CaHf<sub>4</sub>Rh<sub>5</sub> (P4/mmm)
functional: r2SCAN meta-GGA
electric field gradient V<sub>zz</sub> at Ca: -3.57 ×10²¹ V/m²
asymmetry parameter of the electric field gradient at Ca: 0.00
absolute value of eQV_zz/h at the calcium nucleus: 3.52 MHz
highest ν<sub>NQR</sub>(Ca): 0.755 MHz

C<sub>26</sub>H<sub>24</sub>CuF<sub>2</sub>N<sub>4</sub>O<sub>8</sub> (P-1)
functional: r2SCAN+rVV10
heat of formation: -0.36 eV per atom

LiMg4Ru2H13 (P63/mmc)
functional: r2SCAN meta-GGA
splitting of the top two valence bands: 0.00 eV

film of Cr<sub>3</sub>C (001) on CaCrO<sub>4</sub> (110)
functional: r2SCAN+rVV10
remark: this method failed a lab check: work of separation
ideal work of separation (W<sub>sep</sub>): 2.68 J m⁻²